DFT results

According to DFT-r2SCAN, Li2O4Tc (I-42d) has a NN Tc–O separation of 1.77 Å and a NN Li–O separation of 1.96 Å.
At the r2SCAN+U+rVV10 level, SrMn3Br8 (R-3m) shows a NN Mn–Br separation of 2.71 Å and a NN Sr–Br separation of 2.96 Å.
At the DFT-r2SCAN level, AgInLiSc (F-43m) shows a NN Li–In separation of 2.88 Å, a NN Li–Sc separation of 2.88 Å and a NN Sc–Ag separation of 2.88 Å.
According to r2SCAN+rVV10, LuRb6S4 (P63mc) has a NN Lu–S separation of 2.53 Å and a NN Rb–S separation of 3.34 Å.
At the DFT-r2SCAN level, Ge6Rh4Y (I-42m) shows a NN Rh–Ge separation of 2.37 Å and a NN Y–Rh separation of 3.04 Å.
At the DFT-r2SCAN level, HfPdAu (P4/nmm) shows a NN Hf–Pd separation of 2.80 Å and a NN Pd–Au separation of 2.82 Å.
At the DFT-r2SCAN level, BiMg14Si (P-6m2) shows a NN Mg–Si separation of 3.06 Å, a nearest-neighbour Mg–Mg distance of 3.07 Å and a NN Mg–Bi separation of 3.15 Å.
At the DFT-r2SCAN level, Cu5Pt5Y2 (Pmmm) shows a nearest-neighbour Cu–Cu distance of 2.52 Å, a NN Pt–Cu separation of 2.59 Å and a NN Y–Pt separation of 2.90 Å.
According to DFT-r2SCAN, CuCdCr4S8 (F-43m) has a NN Cu–S separation of 2.32 Å, a NN Cr–S separation of 2.40 Å and a NN Cd–S separation of 2.45 Å.
At the r2SCAN+rVV10 level, C10H8F3NO3S (P21) shows a NN C–H separation of 1.08 Å, a NN C–O separation of 1.21 Å, a NN C–F separation of 1.32 Å, a nearest-neighbour C–C distance of 1.39 Å, a NN C–N separation of 1.39 Å and a NN O–S separation of 1.47 Å.
According to r2SCAN+rVV10, K5Sb3Sn (P21/c) has a NN Sn–Sb separation of 2.83 Å and a NN K–Sb separation of 3.46 Å.
According to r2SCAN+rVV10, Cl5InPbRb2 (Cmc21) has a NN In–Cl separation of 2.77 Å, a NN Pb–Cl separation of 2.84 Å and a NN Rb–Cl separation of 3.32 Å.
At the DFT-r2SCAN level, Ta6Cr5Fe (Immm) shows a NN Ta–Cr separation of 2.66 Å and a NN Ta–Fe separation of 2.66 Å.
According to r2SCAN+U, O12V5 (P1) has a NN V–O separation of 1.63 Å.
According to DFT-r2SCAN, Sc3Se (Cmcm) has a NN Sc–Se separation of 2.75 Å.
According to DFT-r2SCAN, Al3GaIr2Sc2 (Cm) has a NN Ir–Al separation of 2.49 Å, a NN Ir–Ga separation of 2.55 Å and a NN Sc–Ir separation of 2.69 Å.
At the r2SCAN+rVV10 level, C14H12AgN3O5 (P-1) shows a NN C–H separation of 1.08 Å, a NN O–N separation of 1.24 Å, a NN C–N separation of 1.32 Å, a NN C–O separation of 1.34 Å, a nearest-neighbour C–C distance of 1.36 Å and a NN Ag–O separation of 2.19 Å.
At the r2SCAN+rVV10 level, AgBr6LiSr2 (R3) shows a NN Li–Br separation of 2.69 Å, a NN Ag–Br separation of 2.82 Å and a NN Sr–Br separation of 3.01 Å.
According to r2SCAN+rVV10, Cl6HgInU (P-31c) has a NN U–Cl separation of 2.54 Å, a NN In–Cl separation of 3.16 Å and a NN Hg–Cl separation of 3.31 Å.
At the DFT-r2SCAN level, Ir2Sn2Sr (I4/mmm) shows a nearest-neighbour Ir–Ir distance of 2.47 Å, a NN Ir–Sn separation of 2.71 Å and a NN Sr–Ir separation of 3.43 Å.
At the r2SCAN+rVV10 level, AcS4TiTl (P21/m) shows a NN Ti–S separation of 2.24 Å, a NN Ac–S separation of 2.99 Å and a NN Tl–S separation of 3.19 Å.
At the DFT-r2SCAN level, PdPt2Sn4 (R-3m) shows a NN Pt–Sn separation of 2.66 Å, a NN Pd–Pt separation of 2.74 Å and a NN Pd–Sn separation of 2.81 Å.
At the r2SCAN+U level, CoNiO9P2Zn (Pnma) shows a NN P–O separation of 1.49 Å, a NN Co–O separation of 1.69 Å, a NN Zn–O separation of 1.98 Å and a NN Ni–O separation of 1.99 Å.
According to r2SCAN+rVV10, La6CuSb2 (P-62m) has a NN La–Cu separation of 2.98 Å and a NN La–Sb separation of 3.39 Å.
At the DFT-r2SCAN level, FeLa8Ni2 (C2/m) shows a NN La–Fe separation of 2.66 Å and a NN La–Ni separation of 2.68 Å.
According to r2SCAN+U+rVV10, BaAg2MnBr8 (P-1) has a NN Ag–Br separation of 2.60 Å, a NN Mn–Br separation of 2.65 Å and a NN Ba–Br separation of 3.21 Å.
At the DFT-r2SCAN level, ZnIn2Ga9 (P4/mmm) shows a nearest-neighbour Ga–Ga distance of 2.71 Å, a NN Zn–Ga separation of 2.71 Å and a NN In–Ga separation of 2.98 Å.
At the r2SCAN+rVV10 level, Bi2Ca2Sn (P63/mmc) shows a NN Sn–Bi separation of 2.98 Å and a NN Ca–Bi separation of 3.29 Å.
At the r2SCAN+U level, Tl2PuF6 (Immm) shows a NN Pu–F separation of 2.21 Å and a NN Tl–F separation of 2.79 Å.
According to DFT-r2SCAN, C4MgSc3 (Immm) has a nearest-neighbour C–C distance of 1.42 Å, a NN Mg–C separation of 2.28 Å and a NN Sc–C separation of 2.33 Å.
At the DFT-r2SCAN level, Ir6TiW (P4/mmm) shows a nearest-neighbour Ir–Ir distance of 2.71 Å, a NN W–Ir separation of 2.72 Å and a NN Ti–Ir separation of 2.73 Å.
At the DFT-r2SCAN level, ZnTaNbO6 (P-31c) shows a NN Nb–O separation of 1.99 Å, a NN Ta–O separation of 1.99 Å and a NN Zn–O separation of 2.17 Å.